First-principles data

formula & symmetry & system & functional & remark & result \\
\hline
NaMoCl$_{6}$ & R$\bar{3}$ & - & LDA & - & magnetization M 0.13 Bohr magnetons per atom \\
LaMgOsO6 & P312 & - & r2SCAN & - & abs(m$_{spin}$) on Os (SOC) 0.43 μB; net spin magnetisation including spin-orbit coupling 0.92 μB per formula unit \\
Na2H2Se & C2/c & - & r2SCAN & - & smallest hydrogen–hydrogen separation d$_{min}$ 0.75 Å; NN Na–H separation 2.78 Å; NN Na–Se separation 2.97 Å \\
Cd$_{3}$Mg$_{2}$Se$_{3}$Te$_{2}$ & R3m & pressurized to 4 GPa & r2SCAN & - & cell volume per atom 22.8 Å³ per atom \\
Sc$_{5}$Bi$_{2}$As & Pnma & - & r2SCAN & - & density of states at the Fermi energy including spin-orbit interaction 0.71 per eV per atom \\
MgWRu$_{2}$ & Fm$\bar{3}$m & - & r2SCAN & - & interband contribution to ε$_{2}$ at 0.5 eV 16; interband contribution to ε$_{2}$ at 0.75 eV 26; interband contribution to ε$_{2}$ at 1 eV 28; interband contribution to ε$_{2}$ at 1.25 eV 25; interband contribution to ε$_{2}$ at 1.5 eV 29; interband contribution to ε$_{2}$ at 2 eV 34 \\
Sr$_{2}$Cu$_{3}$Zn$_{2}$ & C2/m & - & r2SCAN & - & Zn quadrupolar coupling magnitude 20.2 MHz; maximum zinc nuclear quadrupole resonance (NQR) frequency 6.04 MHz \\
Ag$_{2}$TlAsS$_{4}$(010) surface & I222 & 16.9-Å-thick slab & SCAN+rVV10 & doubtful: the cells may differ in a second way, such as a distortion that only some of them made, so their differences needn't come from the stated change & surface ionization energy 5.46 eV \\
Cs$_{3}$HfF$_{8}$ & I$\bar{4}$2m & - & r2SCAN & - & net spin magnetisation including spin-orbit coupling 1.00 μB per formula unit \\
Ti3CO & C2/c & - & r2SCAN & metallic, and in good metals electrons carry most of the heat & B/G 1.85; speed of longitudinal sound waves 8.12 km s⁻¹; transverse sound velocity 4.55 km s⁻¹; average speed of sound 5.07 km s⁻¹; Debye temp. 665 K; κ$_{min}$ 1.9 W/(m K) \\
PrB$_{4}$(100) surface & P4/mbm & 3.6-Å-thick slab & r2SCAN+SOC & - & WF 2.83 eV \\
RhPd8Pt2 & C2/m & - & r2SCAN + SOC & - & magnetocrystalline anisotropy K 1.70 MJ/m³; magnetocrystalline anisotropy energy 1.7 meV per magnetic atom; hardness parameter κ 3.65; theoretical maximum energy product 32 kJ/m³; magnetic polarization J (spin only) 0.40 T \\
Ba$_{2}$LaMg$_{9}$ & R$\bar{3}$m & - & r2SCAN & metallic, and in good metals electrons carry most of the heat & B/G 2.27; speed of longitudinal sound waves 3.98 km s⁻¹; transverse sound velocity 2.10 km s⁻¹; average speed of sound 2.34 km s⁻¹; Debye temp. 224 K; κ$_{min}$ 0.47 W/(m K) \\
YSiBO$_{5}$ & P3$_{1}$ & T/K = 300 & r2SCAN & - & lattice heat conductivity 3.7 W/(m K); lattice thermal conductivity κ$_{l}$ in the absence of isotopic disorder 3.7 W/(m K); κ$_{L}$ at 100 nm grain size 2.9 W/(m K); thermal diffusivity of the lattice 1.5 mm²/s; volumetric specific heat at constant volume 2.41 MJ/(m³ K); heat-capacity-weighted anharmonic phonon linewidth as a percentage of frequency 1.8 \\
Sb$_{2}$S$_{3}$ & P$\bar{1}$ & S-on-Sb antisite (SSb), Wyckoff position 2i (0.06, 0.14, 0.15), at the chemical potential limit that most favours the defect & r2SCAN+rVV10 with HSE06 band edges & further charges may be stable & defect formation energy ΔH$_{D}$,q (q = +1, E$_{F}$ = E$_{V}$) 0.48 eV; defect formation energy ΔH$_{D}$,q (q = 0, E$_{F}$ = E$_{V}$) 1.69 eV; defect formation energy ΔH$_{D}$,q (q = -1, E$_{F}$ = E$_{V}$) 2.76 eV \\
ZrMnCo4Zn2 & R-3m & - & r2SCAN & - & formation energy from the elements -0.09 eV atom⁻¹ \\
BaNb$_{8}$O$_{14}$ & Pbam & T/K = 300 & r2SCAN & - & ω at 50% κ$_{ph}$ accumulation 60 cm-1; ω at 90% κ$_{ph}$ accumulation 172 cm-1 \\
Hf$_{3}$Se$_{4}$ & P6$_{3}$/m & - & r2SCAN & - & cell volume per atom 24.3 Å³ per atom \\
MgIrPt$_{2}$ & Cmmm & - & r2SCAN & - & formation energy from the elements -0.47 eV atom⁻¹ \\
a-Zr$_{0.7}$Al$_{0.3}$O$_{1.85}$ deposited on GaN & - & - & r2SCAN with hybrid band edges & a learned potential made the glass & hole tunneling barrier 1.381 eV \\
BiRuO$_{4}$ & C2/c & - & HSE06 & - & computed minimum direct band gap 1.56 eV \\
Nb$_{4}$PTe$_{4}$ & Pbam & - & r2SCAN+rVV10 & - & cell volume per atom 26.1 Å³ per atom \\
TiCoIrGe & I-4m2 & - & r2SCAN & - & ⟨ε$_{2}$^inter⟩ (800–2500 nm) 30 \\
YAl3N4 & Cm & - & r2SCAN & - & root-mean-square displacement of Y along one axis at 298 K 0.067 Å; root-mean-square displacement of Al along one axis at 298 K 0.065 Å; root-mean-square displacement of N along one axis at 298 K 0.070 Å \\
Au$_{2}$ScBO$_{4}$ & I$\bar{4}$ & - & PBEsol & - & lowest Γ-point phonon frequency excluding acoustic modes (imaginary reported as negative) -109.4 cm-1 \\
Pb$_{2}$V$_{2}$O$_{5}$(SeO$_{3}$)$_{2}$ & P$\bar{1}$ & - & BEEF-vdW & - & lattice parameter a 7.018 Å; b 7.344 Å; length of lattice vector c 10.183 Å; α 97.50 deg; unit-cell angle β 92.93 deg; γ 94.97 deg \\
Tl$_{5}$PuTe$_{4}$ & C2/m & - & r2SCAN+rVV10 shifted to the HSE06 gap & - & principal refractive index at 589 nm (axis inclined 42° to c) 4.31; principal refractive index at 589 nm (22° from b) 4.49; refractive index at 589 nm in a direction 29° from the a axis 4.48 \\
TiRu(111)/Sb$_{2}$S$_{3}$(100) interface & - & - & r2SCAN+rVV10 with HSE06 band edges & this method failed a lab check: a barrier's change between two metals on one substrate & φ$_{Bn}$ 1.01 eV; φ$_{Bp}$ 0.778 eV \\
Cd5Se4S & P3m1 & at 300 K & r2SCAN+rVV10 & - & 3rd-order/2nd-order force ratio in percent for thermal displacements with classical statistics 25; Γ$_{4ph}$ as a percentage of Γ$_{total}$ for heat-carrying phonons 42 \\
Ba$_{3}$NiO$_{4}$ & R$\bar{3}$c & Sn substitutional on Ni (SnNi), 1 out of 4 & optB88-vdW & - & net spin magnetisation per cell 6 μB; highest spin moment of any atom 1.259 μB \\
Ba2GeSe4 & Ama2 & -2.4% biaxial strain in the (001) plane, other dimensions held & PBEsol & without LO-TO splitting & ω$_{max}$(Γ) 275 cm-1 \\
Mn2PaTaO8 & Imm2 & - & r2SCAN+U & - & electron mass parallel to the a-axis 0.68 mₑ; electron m* (∥ b) 9.4 mₑ \\